DFT results

crystal & space group & method & remark & magnetic moment per formula unit [μB] \\
\hline
hexagonal Ag2Se (silver selenide) & P6222 & r²SCAN & - & 0.00 \\
monoclinic Fe2 Mn1 Ni6 Pd3 & Pm & PBEsol & another spin order may be lower & 14.24 \\
cubic Tc1 V1 & Pm-3m & r²SCAN & - & 0.00 \\
chalcopyrite MgSnSb2 & - & r²SCAN & - & 0.00 \\
monoclinic Ba1 Co1 La1 O4 & P21 & r²SCAN+U & - & 0.00 \\
Pt2Mo-type MoNi2 & Immm & r²SCAN & - & 0.00 \\
trigonal Hf1 N1 Sc1 & P3m1 & r²SCAN & the magnetic order is undecided & 0.3 \\